Q: What does r2SCAN give for rhombohedral Ca3UO6 (tricalcium uranate) (space group R-3)?
A: The incompressibility is 103 GPa.

Q: What does PBEsol give for Al4AsP3 (space group Pmm2)?
A: The static relative permittivity is 10.8.

Task: estimate the r2SCAN result for monoclinic Cu3O2(BO3) (space group P21/c).
Answer: computed band gap E_g 0.19 eV

Q: What does r2SCAN give for rhombohedral Ca3Au8Bi (space group R3m)?
A: The bare plasma frequency ω_pl is 3.08 eV, the v_F,rms is 4.62 ×10⁵ m/s, the ρ·λ is 26.2 ×10⁻¹⁶ Ω m², the smallest principal plasma frequency is 2.23 eV, the ω_p,max is 3.42 eV and the ρλ product along the best axis is 22.1 ×10⁻¹⁶ Ω m².

Task: estimate the r2SCAN result for cubic LaNiBi (space group F-43m) (at 600 K).
Answer: κ_L 1.5 W m⁻¹ K⁻¹, isotopically pure lattice thermal conductivity 1.5 W m⁻¹ K⁻¹, lattice thermal conductivity at a crystallite size of 100 nm 1.3 W m⁻¹ K⁻¹, lattice heat diffusivity 0.91 mm²/s, isochoric heat capacity per unit volume 1.64 MJ/(m³ K) and heat-capacity-weighted phonon–phonon linewidth in per cent of frequency 5.6

Q: What does PBEsol give for Cs2NaCoC6N6 (space group Fm-3m) (+3.6% biaxial strain in the (001) plane, other dimensions held) (remark: doubtful)?
A: The average electron effective mass is 5.78 m_e.

Task: estimate the r²SCAN shifted to the HSE06 gap result for rhombohedral Na4CaP2 (space group R-3m).
Answer: computed absorption onset energy minus bandgap 0.12 eV, energy at which direct absorption first reaches 10 per micrometre 2.54 eV, direct absorption coefficient at 589 nm 5.1 per μm and ideal solar cell efficiency η (thickness L = 0.5 μm, direct absorption) 26.8 %

Task: estimate the r²SCAN+rVV10 result for rhombohedral Bi2Te2S (space group R3m).
Answer: elastic tensor component C11 76.5 GPa, elastic tensor component C12 25.5 GPa, elastic tensor component C13 21.3 GPa, elastic tensor component C33 36.6 GPa, elastic tensor component C44 19.5 GPa and elastic tensor component C14 -9.8 GPa